[r²SCAN+rVV10] K2Au2NpTe4 (space group C2/m): volume per atom = 31 A^3/atom
[GGA-PBEsol] MgZn3S2Se2 (space group R3m): frequency of the lowest Γ-point optical mode (negative values denote imaginary frequencies) = 43.45 cm-1, mean electronic dielectric constant ε∞ = 6.103, long-wavelength refractive index n∞ averaged over polarisation directions = 2.470, ne − no = -0.019
[r²SCAN+rVV10] C10H10N2O2S (space group Cc): hole effective mass along a direction 8° from [101] = 2.8 m_e, m*h,b = 4.2 m_e, mh* along [10−1] = 5.2 m_e
[HSE06+SOC] rutile PtO2 (space group P42/mnm): Seebeck coefficient at zero doping and T = 600 K = -388 μV/K, Seebeck coefficient at zero doping and T = 900 K = -290 μV/K
[r²SCAN] Ca10CuAg (space group I4/mmm), (110)-plane biaxial strain: +1.2%: frequency of the lowest Γ-point optical mode (negative values denote imaginary frequencies) = 47.65 cm-1
[r²SCAN] TlPm(SeO3)2 (space group C2/c) (remark: 4f levels left out): E_above_hull = 7 meV/atom, mass density = 5.93 g/cm3, formation energy per atom including spin-orbit coupling = -1.660 eV/atom
[r²SCAN+rVV10] Sc2SnTe4 (space group C2/m): electric field gradient Vzz at Sc = -0.38 ×10²¹ V/m², asymmetry parameter of the electric field gradient at Sc = 0.46, magnitude of e²qQ/h at the Sc site = 2.05 MHz, highest NQR transition frequency for Sc = 0.429 MHz, electric field gradient Vzz at Sn = 1.14 ×10²¹ V/m², asymmetry parameter of the electric field gradient at Sn = 0.26
[r²SCAN+rVV10] Sr2Nb5O9(001)/In4Se3(010) junction: shortest interatomic distance across the interface = 2.52 Å, interface dipole barrier = -2.61 eV
[r²SCAN+rVV10 with HSE06 band edges] monoclinic ZrO2(110)/Mg2V2O7(001): VBO (ZrO2 − Mg2V2O7) = 1.34 eV, CBO (ZrO2 − Mg2V2O7) = 2.32 eV
[r²SCAN+rVV10] VTe2 (space group P-3m1): frequency of the lowest Γ-point optical mode (negative values denote imaginary frequencies) = 103.2 cm-1
[r²SCAN+rVV10] BiHgCl3 (space group P-1): mean Bader charge on bismuth atoms = 1.54 e, mean Bader charge on mercury atoms = 0.28 e, mean Bader charge on chlorine atoms = -0.61 e
[HSE] Ti2VO4 (space group Fdd2), temperature: 300: relative contribution of four-phonon processes to the scattering of heat-carrying modes at 300 K, from the Boltzmann transport equation with HSE06 = 3.0 %, thermal-conductivity-weighted median phonon mean free path at 300 K from HSE06 BTE calculations = 37.7 nm
[HSE] MgSiAsP (space group I212121): computed E_gap = 1.9 eV
[r²SCAN] Ca2AgSi (space group Fm-3m): heat of formation = -0.4 eV/atom
[r²SCAN+rVV10] BeZr4Ta2Br12 (space group P-1): mass density = 5.71 g/cm3, energy relative to the most stable decomposition products = 142 meV/atom, E_coh = 4.50 eV/atom
[r²SCAN+SOC] KAgP2O6 (space group P21/c): energy separation of the spin-split valence bands = 0.00 meV, k-linear spin-splitting coefficient of the valence band = 0.00 eV Å, magnitude of the conduction-band spin splitting = 0.00 meV, spin-splitting coefficient α for conduction electrons = 0.00 eV Å